Computed values

With DFT (r2SCAN), we obtain for Al3V4 [I4/mmm] an absorptive part of the interband relative permittivity at 0.5 eV of 41, an absorptive part of the interband relative permittivity at 0.75 eV of 33, an absorptive part of the interband relative permittivity at 1 eV of 29, an absorptive part of the interband relative permittivity at 1.25 eV of 30, an absorptive part of the interband relative permittivity at 1.5 eV of 32 and an absorptive part of the interband relative permittivity at 2 eV of 20.
Calculations on AsCa8P5 [I-4] with DFT (r2SCAN) yield an absorptive part of the interband relative permittivity at 0.5 eV of 42, an absorptive part of the interband relative permittivity at 0.75 eV of 9.1, an absorptive part of the interband relative permittivity at 1 eV of 5.8, an absorptive part of the interband relative permittivity at 1.25 eV of 4.2, an absorptive part of the interband relative permittivity at 1.5 eV of 1.3 and an absorptive part of the interband relative permittivity at 2 eV of 0.25.
Calculations on Au2BiTe [R-3m] with r2SCAN+rVV10 yield an absorptive part of the interband relative permittivity at 0.5 eV of 112, an absorptive part of the interband relative permittivity at 0.75 eV of 91, an absorptive part of the interband relative permittivity at 1 eV of 48, an absorptive part of the interband relative permittivity at 1.25 eV of 30, an absorptive part of the interband relative permittivity at 1.5 eV of 26 and an absorptive part of the interband relative permittivity at 2 eV of 19.
Calculations on Hf4AgN2 [Cmcm] with DFT (r2SCAN) yield an absorptive part of the interband relative permittivity at 0.5 eV of 28, an absorptive part of the interband relative permittivity at 0.75 eV of 35, an absorptive part of the interband relative permittivity at 1 eV of 32, an absorptive part of the interband relative permittivity at 1.25 eV of 27, an absorptive part of the interband relative permittivity at 1.5 eV of 20 and an absorptive part of the interband relative permittivity at 2 eV of 16.
With r2SCAN+rVV10, we obtain for AsBi2La4N2 [C2/m] an absorptive part of the interband relative permittivity at 3 eV of 9.7 and an absorptive part of the interband relative permittivity at 5 eV of 7.3.
With DFT (r2SCAN), we obtain for Ir2FeGa [P4/mmm] an absorptive part of the interband relative permittivity at 3 eV of 23 and an absorptive part of the interband relative permittivity at 5 eV of 8.6.
Calculations on Co2NbSc [P4/mmm] with DFT (r2SCAN) yield an absorptive part of the interband relative permittivity at 0.5 eV of 31, an absorptive part of the interband relative permittivity at 0.75 eV of 22, an absorptive part of the interband relative permittivity at 1 eV of 15, an absorptive part of the interband relative permittivity at 1.25 eV of 19, an absorptive part of the interband relative permittivity at 1.5 eV of 17 and an absorptive part of the interband relative permittivity at 2 eV of 22.
Calculations on Ag7Ga5La [Imm2] with DFT (r2SCAN) yield an absorptive part of the interband relative permittivity at 0.5 eV of 121, an absorptive part of the interband relative permittivity at 0.75 eV of 90, an absorptive part of the interband relative permittivity at 1 eV of 66, an absorptive part of the interband relative permittivity at 1.25 eV of 47, an absorptive part of the interband relative permittivity at 1.5 eV of 37 and an absorptive part of the interband relative permittivity at 2 eV of 21.
Calculations on Mg2RuY2 [I4/mmm] with DFT (r2SCAN) yield an absorptive part of the interband relative permittivity at 0.5 eV of 24, an absorptive part of the interband relative permittivity at 0.75 eV of 22, an absorptive part of the interband relative permittivity at 1 eV of 32, an absorptive part of the interband relative permittivity at 1.25 eV of 34, an absorptive part of the interband relative permittivity at 1.5 eV of 28 and an absorptive part of the interband relative permittivity at 2 eV of 19.
With DFT (r2SCAN), we obtain for LaTiZr [P4/nmm] an absorptive part of the interband relative permittivity at 0.5 eV of 124, an absorptive part of the interband relative permittivity at 0.75 eV of 84, an absorptive part of the interband relative permittivity at 1 eV of 64, an absorptive part of the interband relative permittivity at 1.25 eV of 45, an absorptive part of the interband relative permittivity at 1.5 eV of 35 and an absorptive part of the interband relative permittivity at 2 eV of 25.
Calculations on Ag3Au2Mg4 [C2/m] with DFT (r2SCAN) yield an absorptive part of the interband relative permittivity at 3 eV of 4.9 and an absorptive part of the interband relative permittivity at 5 eV of 3.3.
Calculations on Al3Pt4Zn [I4/mmm] with DFT (r2SCAN) yield an absorptive part of the interband relative permittivity at 3 eV of 12 and an absorptive part of the interband relative permittivity at 5 eV of 6.0.
With DFT (r2SCAN), we obtain for B4Ir5La2 [Fmmm] an absorptive part of the interband relative permittivity at 0.5 eV of 15, an absorptive part of the interband relative permittivity at 0.75 eV of 8.8, an absorptive part of the interband relative permittivity at 1 eV of 15, an absorptive part of the interband relative permittivity at 1.25 eV of 27, an absorptive part of the interband relative permittivity at 1.5 eV of 20 and an absorptive part of the interband relative permittivity at 2 eV of 23.
With DFT (r2SCAN), we obtain for Nb2PtSi2 [C2/m] an absorptive part of the interband relative permittivity at 0.5 eV of 66, an absorptive part of the interband relative permittivity at 0.75 eV of 50, an absorptive part of the interband relative permittivity at 1 eV of 38, an absorptive part of the interband relative permittivity at 1.25 eV of 30, an absorptive part of the interband relative permittivity at 1.5 eV of 29 and an absorptive part of the interband relative permittivity at 2 eV of 21.
Calculations on Sr3Rh2Zn9 [Immm] with DFT (r2SCAN) yield an absorptive part of the interband relative permittivity at 0.5 eV of 98, an absorptive part of the interband relative permittivity at 0.75 eV of 52, an absorptive part of the interband relative permittivity at 1 eV of 37, an absorptive part of the interband relative permittivity at 1.25 eV of 26, an absorptive part of the interband relative permittivity at 1.5 eV of 19 and an absorptive part of the interband relative permittivity at 2 eV of 14.
Calculations on OSc3Zn3 [Fd-3m] with DFT (r2SCAN) yield an absorptive part of the interband relative permittivity at 0.5 eV of 50, an absorptive part of the interband relative permittivity at 0.75 eV of 37, an absorptive part of the interband relative permittivity at 1 eV of 30, an absorptive part of the interband relative permittivity at 1.25 eV of 34, an absorptive part of the interband relative permittivity at 1.5 eV of 32 and an absorptive part of the interband relative permittivity at 2 eV of 15.
With DFT (r2SCAN), we obtain for GaMoTa [I4mm] an absorptive part of the interband relative permittivity at 0.5 eV of 11, an absorptive part of the interband relative permittivity at 0.75 eV of 22, an absorptive part of the interband relative permittivity at 1 eV of 30, an absorptive part of the interband relative permittivity at 1.25 eV of 34, an absorptive part of the interband relative permittivity at 1.5 eV of 31 and an absorptive part of the interband relative permittivity at 2 eV of 26.
Calculations on AlIn2PdPt2Zr3 [Amm2] with DFT (r2SCAN) yield an absorptive part of the interband relative permittivity at 3 eV of 14 and an absorptive part of the interband relative permittivity at 5 eV of 11.
With DFT (r2SCAN), we obtain for Ga2LaNi5 [Immm] an absorptive part of the interband relative permittivity at 3 eV of 11 and an absorptive part of the interband relative permittivity at 5 eV of 6.8.
Calculations on HPaRu3 [Pm-3m] with DFT (r2SCAN) yield an absorptive part of the interband relative permittivity at 3 eV of 14 and an absorptive part of the interband relative permittivity at 5 eV of 14.
Calculations on CaGa2Pd5 [Immm] with DFT (r2SCAN) yield an absorptive part of the interband relative permittivity at 3 eV of 11 and an absorptive part of the interband relative permittivity at 5 eV of 4.6.
Calculations on Zn5Ga6Al [C2/m] with DFT (r2SCAN) yield an absorptive part of the interband relative permittivity at 3 eV of 13 and an absorptive part of the interband relative permittivity at 5 eV of 1.8.
With DFT (r2SCAN), we obtain for Ga3In4MgSr2 [P-4m2] an absorptive part of the interband relative permittivity at 0.5 eV of 35, an absorptive part of the interband relative permittivity at 0.75 eV of 26, an absorptive part of the interband relative permittivity at 1 eV of 25, an absorptive part of the interband relative permittivity at 1.25 eV of 25, an absorptive part of the interband relative permittivity at 1.5 eV of 28 and an absorptive part of the interband relative permittivity at 2 eV of 30.
Calculations on Co4Mn2Zn3 [P-3m1] with DFT (r2SCAN) yield an absorptive part of the interband relative permittivity at 3 eV of 16 and an absorptive part of the interband relative permittivity at 5 eV of 6.3.